DFT results

Sr8N4O (F-43m) was studied in vdW-DF-cx, where its unit-cell volume equals 1278 Å³ and its number of atoms in the cell equals 52.
Within GGA-PBEsol, orthorhombic Pt2NiGe (No. 69) is found to have a unit cell volume of 437.5 Å³ and a number of formula units Z of 8.
Within PET-OMAD-S+D3(BJ) (machine-learned potential), O3-sodium cobalt oxide (No. 166) is found to have a unit cell volume (hexagonal axes) of 108.8 Å³ and a number of atoms in the cell of 12.
monoclinic Nb2RuMo (No. 12) was studied in SG4, where its unit cell volume equals 126.5 Å³ and its number of formula units Z equals 2.